Calculations on CrHfSe4 (P2/m, no. 10) with r2SCAN+rVV10 yield a DOS(EF) of 0.42 per eV per atom.

With DFT (r2SCAN), we obtain for Y4Ga3Si (Pmm2) a DOS(EF) of 0.49 per eV per atom.

Calculations on La5RuPb3 (P63/mcm, no. 193) with DFT (r2SCAN) yield a DOS(EF) of 0.79 per eV per atom.

Calculations on Y4RuZn3 (Pmmm, no. 47) with DFT (r2SCAN) yield a DOS(EF) of 0.73 per eV per atom.

With DFT (r2SCAN), we obtain for Pt3CuBe2 (P4/mmm) a DOS(EF) of 0.25 per eV per atom.

With DFT (r2SCAN), we obtain for CrNi2Ir (I-4m2, no. 119) a DOS(EF) of 0.79 per eV per atom.

With DFT (r2SCAN), we obtain for MgTi2In4 (I4/mmm, no. 139) a DOS(EF) of 0.35 per eV per atom.

Calculations on La7Ru2Ga2 (Imm2) with DFT (r2SCAN) yield a DOS(EF) of 0.60 per eV per atom.

Calculations on Ba3Sr6Mg (P21/m, no. 11) with DFT (r2SCAN) yield a DOS(EF) of 0.71 per eV per atom.

Calculations on BaAg8Te6 (R-3, no. 148) with r2SCAN+rVV10 yield a DOS(EF) of 0.58 per eV per atom.

Calculations on Na4UHf3S8 (R-3m, no. 166) with DFT (r2SCAN) yield a DOS(EF) of 0.24 per eV per atom.

Calculations on Ti2Ta8Ir (C2/m, no. 12) with DFT (r2SCAN) yield a DOS(EF) of 1.10 per eV per atom.

Calculations on La12Fe6Ga (Im-3, no. 204) with DFT (r2SCAN) yield a DOS(EF) of 0.99 per eV per atom.

Calculations on Fe3RhAs4 (Pm) with DFT (r2SCAN) yield a DOS(EF) of 0.37 per eV per atom.

Calculations on Co2ZnGa2 (P4/mbm, no. 127) with DFT (r2SCAN) yield a DOS(EF) of 0.25 per eV per atom.

With DFT (r2SCAN), we obtain for LaRhPF (P4/nmm, no. 129) a DOS(EF) of 0.24 per eV per atom.

Calculations on La4Co2Cd3 (P2/m, no. 10) with DFT (r2SCAN) yield a DOS(EF) of 0.74 per eV per atom.

With DFT (r2SCAN), we obtain for Hf2ZrIrAg2Al3 (Amm2, no. 38) a DOS(EF) of 0.59 per eV per atom.

With DFT (r2SCAN), we obtain for iron tetraboride (FeB4) (Immm, no. 71) a DOS(EF) of 0.15 per eV per atom.

Calculations on MgAgAu2 (I4/mmm, no. 139) with DFT (r2SCAN) yield a DOS(EF) of 0.26 per eV per atom.

With DFT (r2SCAN), we obtain for La2Ir4ZnGe3 (P-4m2, no. 115) a DOS(EF) of 0.61 per eV per atom.

With DFT (r2SCAN), we obtain for CoNi5 (Amm2, no. 38) a DOS(EF) of 1.29 per eV per atom.

With DFT (r2SCAN), we obtain for La3Au5 (Fdd2) a DOS(EF) of 0.61 per eV per atom.

With DFT (r2SCAN), we obtain for MgZr5Sn3 (P63/mcm, no. 193) a DOS(EF) of 0.77 per eV per atom.

Calculations on Ti2Pt8Si (Immm, no. 71) with DFT (r2SCAN) yield a DOS(EF) of 0.23 per eV per atom.

Calculations on Ti3NiIr2In2Ga (Amm2) with DFT (r2SCAN) yield a DOS(EF) of 0.22 per eV per atom.

Calculations on LaNiAgGe2 (I-4m2, no. 119) with DFT (r2SCAN) yield a DOS(EF) of 0.43 per eV per atom.

With DFT (r2SCAN), we obtain for ScCo6Ge6 (P-62m, no. 189) a DOS(EF) of 0.31 per eV per atom.

Calculations on LaZn2Ga (P63/mmc, no. 194) with DFT (r2SCAN) yield a DOS(EF) of 0.21 per eV per atom.

With r2SCAN+U, we obtain for CrRhTaO6 (P42nm, no. 102) a DOS(EF) of 0.087 per eV per atom.

Calculations on La2NiPdAs2 (P-6m2, no. 187) with DFT (r2SCAN) yield a DOS(EF) of 0.22 per eV per atom.

Calculations on In5Sn (C2/m, no. 12) with DFT (r2SCAN) yield a DOS(EF) of 0.44 per eV per atom.